Simulation summary

r²SCAN+rVV10 with HSE06 band edges gives Te on Ge's site in Ag2GeTeS2 (Imm2) a number of unpaired spins in charge state +1 of 1 and a number of unpaired spins in charge state 0 of 0.00.
r²SCAN+rVV10 with HSE06 band edges predicts that K-site Ba in SnNa$_{2}$K$_{3}$P$_{3}$ (Cmce) (crystallographic site 8f, atomic coordinates (0, 0.24, 0.18)) (remark: further charges may be stable) has a number of unpaired spins in charge state +1 of 0.00 and a number of unpaired spins in charge state 0 of 1.
r²SCAN with HSE06 band edges gives Bi-site Cr in Bi$_{2}$SrO$_{6}$ (P$\bar{3}$1m) a number of unpaired spins in charge state +1 of 0.00, a number of unpaired spins in charge state 0 of 1 and a number of unpaired spins in charge state -1 of 2.
r²SCAN with HSE06 band edges predicts that P-site Se in Cu$_{2}$P$_{7}$ (C2/m) (8j site at (0.12, 0.34, 0.17)) has a number of unpaired spins in charge state +1 of 0.00, a number of unpaired spins in charge state 0 of 1 and a number of unpaired spins in charge state -1 of 0.00.
r²SCAN with HSE06 band edges predicts that Mg-site Li in ordered MgSe$_{0.8}$S$_{0.2}$ (Immm) (2a (0, 0, 0)) (remark: further charges may be stable) has a number of unpaired spins in charge state 0 of 1 and a number of unpaired spins in charge state -1 of 0.00.
r²SCAN with HSE06 band edges gives Mg on Ni's site in La2MgNiO6 (R-3) (remark: further charges may be stable) a number of unpaired spins in charge state 0 of 0.00, a number of unpaired spins in charge state -1 of 1 and a number of unpaired spins in charge state -2 of 0.00.
r²SCAN with HSE06 band edges gives antisite S on the Cd sublattice in Cd$_{4}$OS$_{3}$ (Pmn2$_{1}$) (2a (0, 0.82, 0.45)) a number of unpaired spins in charge state +2 of 0.00, a number of unpaired spins in charge state +1 of 1 and a number of unpaired spins in charge state 0 of 0.00.
r²SCAN with HSE06 band edges gives S-site N in ordered Mg$_{0.25}$Zn$_{0.75}$S (I$\bar{4}$2m) (remark: further charges may be stable) a number of unpaired spins in charge state 0 of 1 and a number of unpaired spins in charge state -1 of 0.00.